BaCaSnSb2 [Cmc21]; r²SCAN+rVV10; heat capacity at constant volume (50 K) 70.0 J/(mol K); heat capacity at constant volume (100 K) 104.0 J/(mol K); heat capacity at constant volume (200 K) 119.0 J/(mol K); heat capacity at constant volume (298 K) 122.0 J/(mol K); heat capacity at constant volume (600 K) 124.0 J/(mol K); heat capacity at constant volume (1000 K) 124.5 J/(mol K)
MnV2Se4 [C2/m]; r2SCAN; heat capacity at constant volume (50 K) 45.5 J/(mol K); heat capacity at constant volume (100 K) 109.2 J/(mol K); heat capacity at constant volume (200 K) 152.6 J/(mol K); heat capacity at constant volume (298 K) 163.8 J/(mol K); heat capacity at constant volume (600 K) 172.2 J/(mol K); heat capacity at constant volume (1000 K) 173.6 J/(mol K)
NbO(PO4) [P4/n]; r2SCAN; heat capacity at constant volume (50 K) 14.0 J/(mol K); heat capacity at constant volume (100 K) 44.1 J/(mol K); heat capacity at constant volume (200 K) 87.5 J/(mol K); heat capacity at constant volume (298 K) 114.1 J/(mol K); heat capacity at constant volume (600 K) 151.2 J/(mol K); heat capacity at constant volume (1000 K) 164.5 J/(mol K)
SrAg6O4 [Pnna]; r2SCAN; heat capacity at constant volume (50 K) 109 J/(mol K); heat capacity at constant volume (100 K) 165 J/(mol K); heat capacity at constant volume (200 K) 220 J/(mol K); heat capacity at constant volume (298 K) 245 J/(mol K); heat capacity at constant volume (600 K) 266 J/(mol K); heat capacity at constant volume (1000 K) 272 J/(mol K)
scheelite-type UGeO4; r²SCAN+U; heat capacity at constant volume (50 K) 18.0 J/(mol K); heat capacity at constant volume (100 K) 48.6 J/(mol K); heat capacity at constant volume (200 K) 90.6 J/(mol K); heat capacity at constant volume (298 K) 113.4 J/(mol K); heat capacity at constant volume (600 K) 138.0 J/(mol K); heat capacity at constant volume (1000 K) 145.2 J/(mol K)
C12H14N4S2 [P-1, triclinic]; r²SCAN+rVV10; heat capacity at constant volume (50 K) 70 J/(mol K); heat capacity at constant volume (100 K) 128 J/(mol K); heat capacity at constant volume (200 K) 208 J/(mol K); heat capacity at constant volume (298 K) 285 J/(mol K); heat capacity at constant volume (600 K) 483 J/(mol K); heat capacity at constant volume (1000 K) 618 J/(mol K)
K2Na4Be2O5 [P4_2/mnm, tetragonal]; r2SCAN; heat capacity at constant volume (50 K) 42 J/(mol K); heat capacity at constant volume (100 K) 124 J/(mol K); heat capacity at constant volume (200 K) 213 J/(mol K); heat capacity at constant volume (298 K) 254 J/(mol K); heat capacity at constant volume (600 K) 300 J/(mol K); heat capacity at constant volume (1000 K) 315 J/(mol K)
indium titanate (In2TiO5) [Pnma, orthorhombic]; r2SCAN; heat capacity at constant volume (50 K) 23.2 J/(mol K); heat capacity at constant volume (100 K) 63.2 J/(mol K); heat capacity at constant volume (200 K) 124.0 J/(mol K); heat capacity at constant volume (298 K) 154.4 J/(mol K); heat capacity at constant volume (600 K) 185.6 J/(mol K); heat capacity at constant volume (1000 K) 194.4 J/(mol K)